Simulation summary

formula  symmetry  system  method  remark  result
MgHSe  C2/m  -  r2SCAN+rVV10 shifted to the HSE06 gap  -  long-wavelength refractive index 1.93; electronic contribution to the dielectric constant 3.71; 589 nm refractive index 1.99; optical birefringence (λ → ∞) 0.064; Δn(589 nm) 0.071; ν$_d$ 21
TiSi$_2$(010) [Cmcm] grown on Bi$_2$Ir$_2$O$_7$(110) [Fd$\bar{3}$m], fit 2  -  -  r2SCAN+rVV10  -  separation work 4.27 J/m²; smallest cross-interface atomic separation 1.73 Å; contact potential difference (CPD) -0.903 eV
ordered K$_{0.5}$Li$_{0.5}$Te  Pnma  -  r2SCAN+rVV10  -  average Bader volume per K atom 22.1 Å^3; average Bader volume per Li atom 4.2 Å^3; average Bader volume per Te atom 50.5 Å^3
K2Ba3Cu2Sb2S10  C2/m  -  r2SCAN+rVV10 shifted to the HSE06 gap  -  refractive index nearly perpendicular to (100) at a wavelength of 589 nm 2.44; refractive index (589 nm, 5° from c) 2.62; b-axis refractive index at 589 nm 2.76
BaSO4  Pnma  -  DFT-r2SCAN  -  S–O nearest-neighbor distance 1.47 Å; Ba–O nearest-neighbor distance 2.78 Å
Cu$_2$Pd$_3$O$_8$  C2/m  -  r2SCAN+U  -  calculated band gap 0.68 eV
C$_6$H$_4$ClCu$_2$N$_5$  Cc  -  r2SCAN+rVV10  -  Cl-site V$_{zz}$ -4.32 ×10²¹ V/m²; chlorine electric field gradient (EFG) asymmetry parameter 0.79; size of the Cl NMR quadrupolar coupling C$_Q$ 8.53 MHz; Cl NQR frequency ν$_{NQR}$ (highest line) 4.69 MHz
Ba$_2$CuO$_3$  Immm  -  DFT (LDA)  -  reflectivity R(λ = 589 nm) 15.34 %; 589 nm refractive index 2.181; extinction coefficient κ (λ = 589 nm) 0.431; 193 nm refractive index 2.200; extinction coefficient κ (λ = 193 nm) 0.699
Li$_4$FeIrO$_6$  C2  -  r2SCAN+U  -  electron effective mass 4.30 mₑ
MgGa2TiO6  R3  -  DFT-r2SCAN  -  effective mass of conduction electrons within the a–b plane 3.3 mₑ; electron effective mass along c 16 mₑ
Dy$_6$TlSi$_2$  P$\bar{6}$2m  -  DFT-r2SCAN  -  atomic volume 26.4 Å3/atom
Ca2YbBN3  P4/mmm  -  DFT-r2SCAN  -  B–N nearest-neighbor distance 1.36 Å; Ca–N nearest-neighbor distance 2.28 Å; Yb–N nearest-neighbor distance 2.49 Å
Bi$_2$Sn$_5$S$_8$  P$\bar{3}$m1  -  HSE06+SOC  -  intrinsic thermopower at 300 K with a scattering rate proportional to the density of states 57 μV K⁻¹; intrinsic thermopower at 600 K with a scattering rate proportional to the density of states 21 μV K⁻¹
gadolinium nickelate  R$\bar{3}$c  -  r2SCAN+U  -  bare Drude plasma energy 2.83 eV; lowest of the three principal unscreened plasma energies 2.77 eV; solar absorptivity of the opaque material 71 %; T$_{vis}$ of a 10 nm film 70 %; spectral width of the indefinite-permittivity range 0.00 eV; ⟨ε$_2$^inter⟩ (800–2500 nm) 5.8
Ca$_2$Al$_2$Se$_5$  P$\bar{3}$m1  -  HSE06+D3  -  atomic volume 26.0 Å3/atom
NaHg$_2$GaS$_4$  I$\bar{4}$2m  -  BLYP  -  lowest optical phonon frequency at Γ (imaginary shown as negative) 23.62 cm⁻¹
Cs$_3$Pb$_2$CdBr$_9$  P$\bar{3}$m1  -  r2SCAN+rVV10  -  electron DOS effective mass 0.32 mₑ; effective density of states in the conduction band at 300 K 4.5e+18 per cm³; E$_{CB2}$ − E$_{CB1}$ 1.19 eV; effective mass of a hole (m*$_h$) 0.61 mₑ; m*$_{DOS}$,h 2.5 mₑ; N$_v$ at 300 K 1e+20 per cm³
BaPd4SnP2  P4/mmm  -  DFT-r2SCAN  -  density of states at the Fermi level with spin-orbit coupling 0.58 per eV per atom
sulvanite Cu3VS4  P-43m  (100) surface  DFT-r2SCAN  -  surface energy γ 0.57 J/m²
LuInO$_3$  R3c  -  DFT-r2SCAN  -  calculated band gap 3.00 eV
Ag$_2$PbPuBr$_8$  P$\bar{1}$  -  r2SCAN+U  -  magnitude of m$_s$(Pu) with SOC 3.89 μ_B; total m$_s$ (with SOC) 3.87 μB per formula unit
Nb$_2$MoIr  P4/mmm  -  DFT-r2SCAN  -  optical absorption per unit volume of a small spherical particle in water between 400 and 700 nm 9.9 μm²/μm³; optical absorption per unit volume of a small spherical particle in water between 700 and 1350 nm 2.9 μm²/μm³
La$_4$CSb$_2$  I4/mmm  -  r2SCAN+rVV10  -  calculated band gap 0.00 eV
chalcopyrite BeGeP$_2$  -  point defect $\mathrm{Pm_{Ge}}$  r2SCAN with HSE06 band edges  4f levels left out  transition level ε(0/1+) measured from the VBM 0.16 eV; transition level ε(0/1+) measured down from the CBM 1.46 eV